{"formula": "TiVSi4", "sg": "No. 22", "xc": "r²SCAN", "conventional cell volume (24 atoms) [Å³]": 317.3, "volume per atom [Å³]": 13.22}
{"formula": "IrCuIn2", "sg": "P4/mmm", "xc": "r²SCAN", "conventional cell volume (4 atoms) [Å³]": 67.16}
{"formula": "BaZrO3", "sg": "No. 74", "xc": "HSE", "conventional cell volume (20 atoms) [Å³]": 294.8}
{"formula": "β-Ge3N4", "sg": "P63/m", "xc": "MACE-MPA-0 (machine-learned potential)", "conventional cell volume (Z = 2) [Å³]": 177.3}
{"formula": "CrIrGa", "sg": "No. 189", "xc": "r²SCAN", "conventional cell volume (9 atoms) [Å³]": 127.4}
{"formula": "NaCa2Cl5", "sg": "No. 63", "xc": "r²SCAN+rVV10", "conventional cell volume (32 atoms) [Å³]": 946.6}
{"formula": "Hf2SnPbO8", "sg": "No. 5", "xc": "MACE-MPA-0 (machine-learned potential)", "remark": "doubtful", "conventional cell volume [Å³]": 287.6, "number of formula units Z": 2}
{"formula": "YCu2P2", "sg": "No. 164", "xc": "r²SCAN", "conventional cell volume [Å³]": 84.12, "number of formula units Z": 1, "volume per atom [Å³]": 16.82}
{"formula": "Pb4HfTiSn2O12", "sg": "No. 107", "xc": "GGA-PBEsol", "conventional cell volume [Å³]": 537.4, "number of atoms in the cell": 40}
{"formula": "RhIr2Ga4", "sg": "No. 139", "xc": "r²SCAN", "conventional cell volume (14 atoms) [Å³]": 212.4}
{"formula": "AgPSe3F6", "sg": "No. 12", "xc": "r²SCAN+rVV10", "conventional cell volume (44 atoms) [Å³]": 710.6}
{"formula": "MgAlSbSe", "sg": "No. 160", "xc": "r²SCAN+rVV10", "conventional cell volume (hexagonal axes) [Å³]": 334.4, "number of formula units Z": 3}
{"formula": "LaMg2MnGaP4", "sg": "No. 11", "xc": "r²SCAN+rVV10", "conventional cell volume (18 atoms) [Å³]": 333.4}
{"formula": "LaFeSi", "sg": "No. 129", "xc": "GGA-PBEsol", "conventional cell volume (Z = 2) [Å³]": 115.0}
{"formula": "Ru3Ir", "sg": "No. 156", "xc": "GGA-PBEsol", "conventional cell volume (12 atoms) [Å³]": 162.0}
{"formula": "V2Se5", "sg": "No. 139", "xc": "GGA-PBEsol", "conventional cell volume (Z = 2) [Å³]": 468.5}
{"formula": "InGa", "sg": "R-3m", "xc": "GGA-PBEsol", "conventional cell volume (hexagonal axes, 6 atoms) [Å³]": 132.2}
{"formula": "Ti2Mo2N3", "sg": "No. 12", "xc": "GGA-PBEsol", "conventional cell volume [Å³]": 148.2, "number of atoms in the cell": 14}
{"formula": "Ti2Nb2Cu3", "sg": "P3m1", "xc": "HISS", "conventional cell volume [Å³]": 104.1, "number of formula units Z": 1, "volume per atom [Å³]": 14.87}
{"formula": "BaMg2ZnGa", "sg": "No. 107", "xc": "AM05", "conventional cell volume (10 atoms) [Å³]": 252.8, "volume per atom [Å³]": 25.28}
{"formula": "Al3V3N8", "sg": "No. 6", "xc": "GGA-PBEsol", "conventional cell volume [Å³]": 164.4, "number of formula units Z": 1, "volume per atom [Å³]": 11.74}
{"formula": "Sn2Si2CGe3", "sg": "Amm2", "xc": "GGA-PBEsol", "conventional cell volume (16 atoms) [Å³]": 340.7, "volume per atom [Å³]": 21.29}
{"formula": "CaCu3As2", "sg": "No. 166", "xc": "HSE06+D3", "conventional cell volume (hexagonal axes) [Å³]": 302.0, "number of atoms in the cell": 18}
{"formula": "Cd2Hg2SeTe3", "sg": "No. 166", "xc": "PET-MAD-S 1.6 (machine-learned potential)", "conventional cell volume (hexagonal axes, 24 atoms) [Å³]": 653.3}